{"formula": "InNi5Se", "sg": "No. 123", "xc": "r2SCAN meta-GGA", "ρλ figure of merit along the worst transport axis [×10⁻¹⁶ Ω m²]": 17.0}
{"formula": "Hf2Ni2Cu", "sg": "Immm", "xc": "r2SCAN meta-GGA", "ρλ figure of merit along the worst transport axis [×10⁻¹⁶ Ω m²]": 22.1}
{"formula": "Sc2Pd3Ge2", "sg": "C2/m", "xc": "r2SCAN meta-GGA", "ρλ figure of merit along the worst transport axis [×10⁻¹⁶ Ω m²]": 27.3}
{"formula": "Ta3Bi2S6", "sg": "No. 193", "xc": "r2SCAN meta-GGA", "ρλ figure of merit along the worst transport axis [×10⁻¹⁶ Ω m²]": 56.7}
{"formula": "CuCoLaGe2", "sg": "No. 119", "xc": "r2SCAN meta-GGA", "ρλ figure of merit along the worst transport axis [×10⁻¹⁶ Ω m²]": 17.8, "transport spin polarization Pt [%]": 35}
{"formula": "Zn4Pd4Sc3", "sg": "No. 71", "xc": "r2SCAN meta-GGA", "ρλ figure of merit along the worst transport axis [×10⁻¹⁶ Ω m²]": 18.5}
{"formula": "Ag6Pt5", "sg": "No. 12", "xc": "r2SCAN meta-GGA", "ρλ figure of merit along the worst transport axis [×10⁻¹⁶ Ω m²]": 19.6}
{"formula": "SnPdU", "sg": "No. 194", "xc": "r2SCAN meta-GGA", "ρλ figure of merit along the worst transport axis [×10⁻¹⁶ Ω m²]": 48.7}
{"formula": "In5Ni2Zr2Hf2", "sg": "No. 10", "xc": "r2SCAN meta-GGA", "ρλ figure of merit along the worst transport axis [×10⁻¹⁶ Ω m²]": 37.8}
{"formula": "InBaGe", "sg": "No. 156", "xc": "r2SCAN meta-GGA", "ρλ figure of merit along the worst transport axis [×10⁻¹⁶ Ω m²]": 25.9}
{"formula": "In4AuPd", "sg": "No. 123", "xc": "r2SCAN meta-GGA", "ρλ figure of merit along the worst transport axis [×10⁻¹⁶ Ω m²]": 12.2}
{"formula": "Zn2FeSc3", "sg": "No. 123", "xc": "r2SCAN meta-GGA", "ρλ figure of merit along the worst transport axis [×10⁻¹⁶ Ω m²]": 18.7, "transport spin polarization Pt [%]": 28}
{"formula": "La2Ru2In3", "sg": "P-1", "xc": "r2SCAN meta-GGA", "ρλ figure of merit along the worst transport axis [×10⁻¹⁶ Ω m²]": 54.1}
{"formula": "BaGeN", "sg": "No. 12", "xc": "r2SCAN meta-GGA", "ρλ figure of merit along the worst transport axis [×10⁻¹⁶ Ω m²]": 385}
{"formula": "AlSr2BaO", "sg": "No. 123", "xc": "r2SCAN+rVV10", "ρλ figure of merit along the worst transport axis [×10⁻¹⁶ Ω m²]": 62.5}
{"formula": "CrPt3O8", "sg": "No. 186", "xc": "r2SCAN meta-GGA", "ρλ figure of merit along the worst transport axis [×10⁻¹⁶ Ω m²]": 532, "transport spin polarization Pt [%]": 100}